DFT results

SnGe2SiO8 [Immm] / DFT-PBEsol / average ε_∞: 4.211 / average linear CTE at 300 K: 6.222 10⁻⁶/K / Gruneisen gamma at 300 K: 1.360 / C_p(300 K): 207.8 J/(mol K) / entropy at 298.15 K: 171.1 J/(mol K) / n_∞ (orientational average): 2.052
Sr3CaN2Br2 [Pm] / DFT-PBEsol / average ε_∞: 5.135 / average linear CTE at 300 K: 16.70 10⁻⁶/K / Gruneisen gamma at 300 K: 1.553 / C_p(300 K): 189.84 J/(mol K) / entropy at 298.15 K: 272.64 J/(mol K) / n_∞ (orientational average): 2.266